Calculated properties

| formula | symmetry | theory | result |
|---|---|---|---|
| yttrium indium selenide (YIn3Se4) | R-3m, no. 166 | r²SCAN+rVV10 | elastic constant C11 77.1 GPa; elastic constant C12 29.0 GPa; elastic constant C13 31.7 GPa; elastic constant C33 66.9 GPa; elastic constant C44 23.6 GPa; elastic constant C14 -8.1 GPa |
| Cs4Au6S5 | P31m | r²SCAN+rVV10 and r²SCAN | elastic constant C11 28.9 GPa; elastic constant C12 14.0 GPa; elastic constant C13 14.1 GPa; elastic constant C33 18.5 GPa; elastic constant C44 11.0 GPa; elastic constant C15 4.1 GPa |